crystal	space group	theory	unit cell volume (5 atoms) [Å³]
cubic antiperovskite Ca3GeO	Pm-3m	SevenNet-0 (machine-learned potential)	106.4